Calculated properties

[GGA-PBEsol] tetragonal NiCo₂Ti in No. 119: unit cell volume (8 atoms) = 90.12 Å³, volume per atom = 11.26 Å³
[CHGNet 0.3.0 (machine-learned potential)] tetragonal ordered Ta₂.₅Nb₀.₅C₂ in No. 83: unit cell volume = 124.4 Å³, number of atoms in the cell = 10, volume per atom = 12.44 Å³